Compound & Symmetry & Functional & Interband ε2 (0.5 eV) & Interband ε2 (0.75 eV) & Interband ε2 (1 eV) & Interband ε2 (1.25 eV) & Interband ε2 (1.5 eV) & Interband ε2 (2 eV) \\
\hline
YRh2Si & P63/mmc, No. 194 & DFT (r2SCAN) & 60 & 76 & 40 & 32 & 29 & 21 \\